With r2SCAN+rVV10, we obtain for Ge<sub>2</sub>MnTe<sub>4</sub> (No. 166) an elastic constant (C11) of 85.6 GPa, an elastic constant (C12) of 25.4 GPa, an elastic constant (C13) of 17.1 GPa, an elastic constant (C33) of 43.7 GPa, an elastic constant (C44) of 12.3 GPa and an elastic constant (C14) of -1.2 GPa.
Calculations on SbSn<sub>3</sub>Y<sub>2</sub> (No. 141) with r2SCAN yield an elastic constant (C11) of 114 GPa, an elastic constant (C12) of 51.2 GPa, an elastic constant (C13) of 42.0 GPa, an elastic constant (C33) of 74.5 GPa, an elastic constant (C44) of 39.6 GPa and an elastic constant (C66) of 61.0 GPa.
Calculations on Cu<sub>2</sub>NiO<sub>4</sub> (No. 15) with r2SCAN+U yield an elastic constant (C46) of -14.2 GPa.
Calculations on MgMnTe<sub>4</sub> (No. 14) with r2SCAN+rVV10 yield an elastic constant (C46) of 0.7 GPa.
Calculations on CaMn<sub>2</sub>O<sub>14</sub>P<sub>4</sub> (No. 1) with r2SCAN+U yield an elastic constant (C45) of -0.5 GPa, an elastic constant (C46) of 1.4 GPa and an elastic constant (C56) of 4.2 GPa.
Calculations on Na<sub>5</sub>NdO<sub>16</sub>W<sub>4</sub> (No. 88) with r2SCAN yield an elastic constant (C11) of 87.3 GPa, an elastic constant (C12) of 35.8 GPa, an elastic constant (C13) of 38.6 GPa, an elastic constant (C33) of 80.7 GPa, an elastic constant (C44) of 21.9 GPa and an elastic constant (C66) of 20.2 GPa.
With r2SCAN+rVV10, we obtain for C4H5AgN4S2 (No. 2) an elastic constant (C11) of 24.6 GPa, an elastic constant (C12) of 7.4 GPa, an elastic constant (C13) of 12.1 GPa, an elastic constant (C22) of 22.9 GPa, an elastic constant (C23) of 6.9 GPa and an elastic constant (C33) of 23.3 GPa.
With r2SCAN, we obtain for Co<sub>2</sub>IrSc<sub>3</sub>Sn<sub>3</sub> (No. 189) an elastic constant (C11) of 196 GPa, an elastic constant (C12) of 76.7 GPa, an elastic constant (C13) of 87.2 GPa, an elastic constant (C33) of 118 GPa and an elastic constant (C44) of 73.2 GPa.
Calculations on Zr2FeCo (Fm-3m) with r2SCAN yield an elastic constant (C11) of 246 GPa, an elastic constant (C12) of 75.4 GPa and an elastic constant (C44) of 54.1 GPa.
Calculations on Ag<sub>2</sub>CaSr<sub>5</sub> (No. 71) with r2SCAN yield an elastic constant (C11) of 23.7 GPa, an elastic constant (C12) of 12.3 GPa, an elastic constant (C13) of 14.9 GPa, an elastic constant (C22) of 34.8 GPa, an elastic constant (C23) of 10.4 GPa and an elastic constant (C33) of 24.3 GPa.
Calculations on Bi<sub>2</sub>CaO<sub>6</sub>Pt (No. 146) with r2SCAN (remark: elastically unstable) yield an elastic constant (C11) of 152 GPa, an elastic constant (C12) of 133 GPa, an elastic constant (C13) of 64.8 GPa, an elastic constant (C33) of 109 GPa, an elastic constant (C44) of 39.9 GPa and an elastic constant (C14) of -10.1 GPa.
Calculations on AlAu (No. 62) with r2SCAN yield an elastic constant (C44) of 87.1 GPa, an elastic constant (C55) of 23.2 GPa and an elastic constant (C66) of 54.9 GPa.
With r2SCAN+U, we obtain for nickel manganite (No. 74) an elastic constant (C44) of 73.9 GPa, an elastic constant (C55) of 81.3 GPa and an elastic constant (C66) of 34.7 GPa.
With r2SCAN+rVV10, we obtain for Ir<sub>2</sub>La<sub>2</sub>Te (No. 194) an elastic constant (C11) of 170 GPa, an elastic constant (C12) of 114 GPa, an elastic constant (C13) of 49.6 GPa, an elastic constant (C33) of 131 GPa and an elastic constant (C44) of 32.6 GPa.
Calculations on GaRh<sub>2</sub>Zn (No. 123) with r2SCAN yield an elastic constant (C11) of 314 GPa, an elastic constant (C12) of 156 GPa, an elastic constant (C13) of 154 GPa, an elastic constant (C33) of 304 GPa, an elastic constant (C44) of 108 GPa and an elastic constant (C66) of 108 GPa.
Calculations on GeOSe (No. 5) with r2SCAN+rVV10 yield an elastic constant (C11) of 93.9 GPa, an elastic constant (C12) of 17.3 GPa, an elastic constant (C13) of 13.3 GPa, an elastic constant (C22) of 38.7 GPa, an elastic constant (C23) of 3.2 GPa and an elastic constant (C33) of 23.3 GPa.
Calculations on Au<sub>3</sub>PdSr<sub>4</sub> (No. 25) with r2SCAN yield an elastic constant (C11) of 60.9 GPa, an elastic constant (C12) of 33.7 GPa, an elastic constant (C13) of 27.2 GPa, an elastic constant (C22) of 66.1 GPa, an elastic constant (C23) of 34.4 GPa and an elastic constant (C33) of 70.0 GPa.
With r2SCAN+rVV10 and r2SCAN, we obtain for BiSbTe<sub>3</sub> (No. 160) an elastic constant (C11) of 73.0 GPa, an elastic constant (C12) of 19.2 GPa, an elastic constant (C13) of 18.6 GPa, an elastic constant (C33) of 32.5 GPa, an elastic constant (C44) of 19.5 GPa and an elastic constant (C14) of -10.2 GPa.
With r2SCAN+U, we obtain for ClMn<sub>2</sub>O<sub>4</sub>P (No. 33) an elastic constant (C44) of 31.5 GPa, an elastic constant (C55) of 27.8 GPa and an elastic constant (C66) of 22.4 GPa.
With r2SCAN+rVV10, we obtain for Au<sub>2</sub>BaInSe<sub>4</sub> (No. 23) an elastic constant (C44) of 13.5 GPa, an elastic constant (C55) of 14.9 GPa and an elastic constant (C66) of 9.8 GPa.
Calculations on BaMgRh2 (R-3m) with r2SCAN yield an elastic constant (C11) of 144 GPa, an elastic constant (C12) of 68.0 GPa, an elastic constant (C13) of 21.5 GPa, an elastic constant (C33) of 93.0 GPa, an elastic constant (C44) of 12.0 GPa and an elastic constant (C14) of -3.3 GPa.
With r2SCAN, we obtain for Al<sub>3</sub>FeSc<sub>4</sub> (No. 123) an elastic constant (C11) of 105 GPa, an elastic constant (C12) of 74.5 GPa, an elastic constant (C13) of 70.7 GPa, an elastic constant (C33) of 94.1 GPa, an elastic constant (C44) of 59.8 GPa and an elastic constant (C66) of 86.7 GPa.
Calculations on Ga<sub>8</sub>Sr<sub>3</sub> (No. 71) with r2SCAN yield an elastic constant (C11) of 117 GPa, an elastic constant (C12) of 27.9 GPa, an elastic constant (C13) of 28.0 GPa, an elastic constant (C22) of 67.7 GPa, an elastic constant (C23) of 30.1 GPa and an elastic constant (C33) of 119 GPa.
With r2SCAN+U, we obtain for BaLaMnNbO6 (P1) an elastic constant (C24) of 14.7 GPa, an elastic constant (C25) of 6.9 GPa, an elastic constant (C26) of 12.9 GPa, an elastic constant (C34) of 5.9 GPa, an elastic constant (C35) of 7.3 GPa and an elastic constant (C36) of 3.4 GPa.
Calculations on Ni<sub>3</sub>RhSc<sub>2</sub>Si<sub>4</sub> (No. 115) with r2SCAN yield an elastic constant (C11) of 259 GPa, an elastic constant (C12) of 101 GPa, an elastic constant (C13) of 136 GPa, an elastic constant (C33) of 250 GPa, an elastic constant (C44) of 82.4 GPa and an elastic constant (C66) of 89.6 GPa.
With r2SCAN+rVV10, we obtain for AsAuS (No. 29) an elastic constant (C44) of 44.1 GPa, an elastic constant (C55) of 8.4 GPa and an elastic constant (C66) of 5.1 GPa.
With r2SCAN, we obtain for CdPbRb<sub>2</sub> (No. 63) an elastic constant (C11) of 25.6 GPa, an elastic constant (C12) of 5.7 GPa, an elastic constant (C13) of 4.9 GPa, an elastic constant (C22) of 23.3 GPa, an elastic constant (C23) of 12.0 GPa and an elastic constant (C33) of 19.3 GPa.
With r2SCAN, we obtain for AlMn<sub>2</sub>Pd<sub>3</sub> (No. 10) an elastic constant (C44) of 71.6 GPa, an elastic constant (C55) of 21.9 GPa, an elastic constant (C66) of 78.8 GPa, an elastic constant (C15) of -13.4 GPa, an elastic constant (C25) of 18.2 GPa and an elastic constant (C35) of 16.3 GPa.
Calculations on C<sub>2</sub>H<sub>10</sub>GaN (No. 15) with r2SCAN+rVV10 yield an elastic constant (C46) of 0.3 GPa.
Calculations on F<sub>6</sub>HfSn (No. 13) with r2SCAN+rVV10 yield an elastic constant (C11) of 99.5 GPa, an elastic constant (C12) of 29.1 GPa, an elastic constant (C13) of 61.4 GPa, an elastic constant (C22) of 42.5 GPa, an elastic constant (C23) of 30.9 GPa and an elastic constant (C33) of 177 GPa.
Calculations on YAg3P2S8 (C2/c) with r2SCAN yield an elastic constant (C46) of -7.8 GPa.
With r2SCAN+rVV10, we obtain for Br<sub>2</sub>I<sub>2</sub>OW (No. 12) an elastic constant (C44) of 7.2 GPa, an elastic constant (C55) of 8.8 GPa, an elastic constant (C66) of 9.0 GPa, an elastic constant (C15) of -0.1 GPa, an elastic constant (C25) of 0.8 GPa and an elastic constant (C35) of -1.5 GPa.